Simulation summary

monoclinic Ag3Te2Se4 [No. 12] by r2SCAN+rVV10 => interband ε2 (3 eV) 10, interband ε2 (5 eV) 5.9
trigonal PtLaSbO6 [No. 149] by r2SCAN => isochoric specific heat at 298 K 0.305 J/(g K)
AgAl5Se8 [P-42m], electrons by r2SCAN + SOC => Seebeck coefficient at 900 K (doping 1e+18 per cm³) -610 μV/K, Seebeck coefficient at 900 K (doping 1e+19 per cm³) -415 μV/K, Seebeck coefficient at 900 K (doping 1e+20 per cm³) -238 μV/K, Seebeck coefficient at 900 K (doping 1e+21 per cm³) -110 μV/K
Nb3Cr3N [Fd-3m] by r2SCAN => nearest neighbours (Nb–N) 2.17 Å, nearest neighbours (Cr–Cr) 2.45 Å
hexagonal U3NaO5S3 [No. 189] by r2SCAN => mean Bader charge (Na) 0.86 e, mean Bader charge (U) 2.65 e, mean Bader charge (O) -1.13 e, mean Bader charge (S) -1.04 e
La2Pt4InSb3 [P-4m2] by r2SCAN => states at the Fermi level 0.36 per eV per atom
tetragonal Pt2YB2C [No. 139], +2% uniaxial strain along [001] by r2SCAN => volume 13.0 Å³/atom
orthorhombic SnCdAg2Se2S2 [No. 42], N_S center, in the growth that favours it most by r2SCAN+rVV10 with HSE06 band edges => formation energy with Fermi level at valence band top (charge 0) 4.00 eV, formation energy with Fermi level at valence band top (charge -1) 4.09 eV
tetragonal Ga4Zn3CuCa2 [No. 115] by r2SCAN (remark: metallic, and in good metals electrons carry most of the heat) => bulk over shear modulus 2.22, longitudinal sound speed 4.40 km/s, transverse sound speed 2.33 km/s, mean sound speed 2.61 km/s, Debye temperature 294 K, minimum lattice thermal conductivity 0.72 W/(m K)
rhombohedral As8Te9 [No. 166], holes by HSE06 + SOC => Seebeck coefficient at 300 K (doping 1e+18 per cm³) -67 μV/K, Seebeck coefficient at 300 K (doping 1e+19 per cm³) -50 μV/K, Seebeck coefficient at 300 K (doping 1e+20 per cm³) 73 μV/K, Seebeck coefficient at 300 K (doping 1e+21 per cm³) 40 μV/K
L11 CuPt [No. 166] by r2SCAN => unscreened plasma energy of free electrons 7.17 eV, least unscreened plasma energy over polarisations 5.13 eV, plasmonic quality −ε1/ε2 at 633 nm 0.63, sunlight absorbed by an opaque piece 28 %, daylight through a 10 nm film 25 %, mean interband ε2 from 800 to 2500 nm 39
monoclinic MnPS4 [No. 12], at 600 K by r2SCAN+rVV10 (remark: metallic, and in good metals electrons carry most of the heat; the lattice part leaves out scattering by electrons, so may be too high) => lattice thermal conductivity (a) 4.0 W/(m K), lattice thermal conductivity (b) 11 W/(m K), lattice thermal conductivity (c) 16 W/(m K)
monoclinic WNb3Se8 [No. 8] by r2SCAN+rVV10 => exfoliation energy 23.6 meV/Å², exfoliation energy without the dispersion term 5.22 meV/Å²
monoclinic Al2Cu2Te3Se [No. 5], Al_Cu center by r2SCAN+rVV10 with HSE06 band edges (remark: further charges may be stable) => zero phonon line (hole capture at charge 0) 1.14 eV, relaxation energy (hole capture at charge 0) 0.35 eV, emission peak if radiative (hole capture at charge 0) 0.79 eV, emission width at 300 K (hole capture at charge 0) 0.33 eV
monoclinic WO5P [No. 15] by r2SCAN+U => Neel temperature 36 K, mean field temperature 51 K, Curie Weiss temperature -9.8 K, magnon bandwidth 37 meV, fastest magnon speed 9.4 km/s, slowest magnon speed 6.6 km/s
tetragonal AlFeSrO4 [No. 82] by r2SCAN+U => volume 15.0 Å³/atom
amorphous Zr57Ir26Ta17 by r2SCAN (remark: a learned potential made the glass) => density 10.97 g/cm³, mean coordination 12.4, mean bond length 3.063 Å, formation energy -0.415 eV/atom
monoclinic Zn(OH)2·H2O(10-1) surface [No. 9] by r2SCAN (remark: may be polar) => surface energy 0.60 J/m2
zinc-blende GaP [F-43m], S on P's site next to interstitial H by HSE06 => binding energy (positive if they attract) (Fermi level at the valence band's top) -0.46 eV, binding energy (positive if they attract) (Fermi level at mid-gap) 0.54 eV, binding energy (positive if they attract) (Fermi level at the conduction band's bottom) 0.88 eV, binding energy (positive if they attract) (between neutral defects) 2.16 eV
monoclinic Zn2CdMgTeSe3 [No. 8] by r2SCAN => density 4.942 g/cm³, mean distance to the nearest neighbour 2.531 Å, lattice constant a 8.376 Å, lattice constant b 8.429 Å, lattice constant c 7.324 Å, β of the conventional cell 124.8 °
orthorhombic AgZn3 [No. 65], on the lattice of Cd3Ag by LDA => lowest optical phonon at the zone centre (negative if imaginary) 16.50 cm⁻¹
monoclinic C12H16CdN2O8 [No. 12] by r2SCAN+rVV10 => calculated band gap 3.66 eV
RhIrCu4 [P4/mmm] by PET-OMAD-S (machine-learned potential) => bulk modulus 201 GPa
tetragonal Sn4TeSe4 [No. 87] by r2SCAN+rVV10 => unscreened plasma energy of free electrons 3.67 eV, least unscreened plasma energy over polarisations 3.49 eV, lowest plasmon 15.86 eV, sunlight absorbed by an opaque piece 51 %, daylight through a 10 nm film 17 %, width of hyperbolic range 0.00 eV